Cu<sub>7</sub>Al<sub>3</sub>(100) surface (C2/m), film thickness 12.8 Å by r2SCAN -> density of states within about 0.2 eV of the Fermi level 0.341 states/eV per atom
Ti2VMo2 (R-3m), at 6 GPa by LDA -> density of states within about 0.2 eV of the Fermi level 1.253 states/eV per atom
Rh2ZnIn (P4/mmm), +2% biaxial strain in the (110) plane by SCAN -> density of states within about 0.2 eV of the Fermi level 0.320 states/eV per atom, mean Fermi velocity 6.399 10⁵ m/s
Cr<sub>2</sub>TaZrC<sub>4</sub> (P2/m) by r2SCAN+rVV10 (remark: not the ground state) -> density of states within about 0.2 eV of the Fermi level 0.347 states/eV per atom, spin polarisation near the Fermi level 55.76 %, largest spin moment on one atom 2.291 μB
InCu3Au4Sn4 (C2/m), (100) surface, 19.9 Å film by r2SCAN+SOC -> density of states within about 0.2 eV of the Fermi level 0.318 states/eV per atom
PrFe<sub>2</sub>C<sub>2</sub> (I4/mmm) by PBEsol+SOC -> density of states within about 0.2 eV of the Fermi level 1.496 states/eV per atom, largest spin moment on one atom 1.756 μB, largest orbital moment on one atom, in size 1.613 μB
In7Sn2 (P-31m), +1.6% biaxial strain in the (11-20) plane by HSE06 -> density of states within about 0.2 eV of the Fermi level 0.409 states/eV per atom, energy relative to the unstrained cell 2.971 meV/atom, mean in-plane stress, positive in tension 1.215 GPa
PtTaNbTe<sub>6</sub> (Cm), +3% (001) biaxial strain, out-of-plane dimension fixed by r2SCAN+rVV10 -> density of states within about 0.2 eV of the Fermi level 0.243 states/eV per atom, energy relative to the unstrained cell 11.09 meV/atom, mean in-plane stress, positive in tension 2.000 GPa